Calculated properties

## rhombohedral Nb3 Ta2 V1 (R-3m, rhombohedral)
PET-OMAD-S (machine-learned potential) results
ΔEf: 0.13 eV atom⁻¹

## Sr2Sb (R-3m)
vdW-DF3-opt2 results
ΔEf: -0.71 eV atom⁻¹

## hexagonal Al1 La1 Zn1 (P63mc, hexagonal)
DFT (r2SCAN) results
ΔEf: -0.46 eV atom⁻¹

## Pt2NiAl3 (Ibam)
DFT-PBEsol results
ΔEf: -0.62 eV atom⁻¹

## hexagonal Cd3 Ge2 Pd1 Y3 (P-62m, hexagonal)
DFT (r2SCAN) results
ΔEf: -0.77 eV atom⁻¹

## triclinic In1 N1 O4 Sr1 (P-1, triclinic)
DFT (r2SCAN) results
ΔEf: -1.66 eV atom⁻¹

## SrLa2BeO5 (Pna21)
DFT (r2SCAN) results
ΔEf: -3.40 eV atom⁻¹

## monoclinic Gd2 Ir1 O5 (P21/c, monoclinic)
r2SCAN+rVV10 results
ΔEf: -2.69 eV atom⁻¹

## orthorhombic Co3 Ir1 Si8 (Cmmm, orthorhombic)
LAK results
remark: doubtful: it includes the strain energy of another functional's geometry
ΔEf: -0.24 eV atom⁻¹

## trigonal N2 S1 Ti2 (P-3m1, trigonal)
DFT (r2SCAN) results
ΔEf: -1.59 eV atom⁻¹

## orthorhombic Mg5 Ni2 Sr1 (Immm, orthorhombic)
DFT (r2SCAN) results
ΔEf: -0.04 eV atom⁻¹

## Bi12Ti0.667Sn0.333O20 (I23, cubic), random substitutional alloy
DFT (r2SCAN) results
ΔEf: -1.43 eV atom⁻¹

## tetragonal Al2 Cr1 Mn1 Pt4 (P4/mmm, tetragonal)
WC results
remark: not the ground state
ΔEf: -0.61 eV atom⁻¹

## trigonal O6 Ra3 Sn2 Sr1 (P-3m1, trigonal)
DFT (r2SCAN) results
ΔEf: -2.41 eV atom⁻¹

## CdI2-type nickel ditelluride
AM05 results
ΔEf: -0.25 eV atom⁻¹
expt.: formation enthalpy = -21 kcal/mol (298 K)

## FrEuZnTe3 (Cmcm)
r2SCAN+rVV10 results
ΔEf: -1.17 eV atom⁻¹

## tetragonal Cr3 Pt4 (I4/mmm, tetragonal)
DFT-PBEsol results
ΔEf: -0.15 eV atom⁻¹

## 211 MAX phase Nb2AlC
DFT (r2SCAN) results
ΔEf: -0.60 eV atom⁻¹

## CsKHgCl4 (P21/m)
r2SCAN+rVV10 results
ΔEf: -1.69 eV atom⁻¹

## hexagonal Co3 Ge1 (P63/mmc, hexagonal)
DFT (r2SCAN) results
ΔEf: 0.07 eV atom⁻¹

## orthorhombic lithium iron(II) chloride (Cmmm, orthorhombic)
r2SCAN+U results
ΔEf: -1.70 eV atom⁻¹

## cubic Al2 Li1 Rh1 (Fm-3m, cubic)
DFT (LDA) results
ΔEf: -0.74 eV atom⁻¹

## tetragonal Pd2 Pt6 Sn1 (P42/mnm, tetragonal)
DFT (r2SCAN) results
ΔEf: -0.21 eV atom⁻¹

## orthorhombic In1 P1 Y3 (Pnma, orthorhombic)
r2SCAN+rVV10 results
ΔEf: -1.04 eV atom⁻¹

## tetragonal Pd5 Ti3 (P4/mmm, tetragonal)
DFT (r2SCAN) results
ΔEf: -0.63 eV atom⁻¹

## hexagonal niobium mononitride (P-62m, hexagonal)
DFT (r2SCAN) results
ΔEf: -1.34 eV atom⁻¹
expt.: NbN (phase not stated): formation enthalpy = -56.2 kcal/mol (298 K)

## orthorhombic Ca1 O3 (Aea2, orthorhombic)
hybrid DFT (HSE06) results
ΔEf: -1.40 eV atom⁻¹

## trigonal O2 Te1 Yb2 (P-3m1, trigonal)
DFT (r2SCAN) results
ΔEf: -2.84 eV atom⁻¹

## Mg2TiO2(BO3) (Pbam)
r2SCAN+U results
ΔEf: -3.05 eV atom⁻¹

## VMo2PtTe8 (P2/m)
MACE-MPA-0 (machine-learned potential) results
remark: doubtful: it includes the strain energy of another functional's geometry
ΔEf: -0.19 eV atom⁻¹

## orthorhombic As3 Cs4 (Cmcm, orthorhombic)
r2SCAN+rVV10 results
ΔEf: -0.60 eV atom⁻¹

## tetragonal Ba1 Br2 O2 Sn1 (P4mm, tetragonal)
r2SCAN+rVV10 results
ΔEf: -1.84 eV atom⁻¹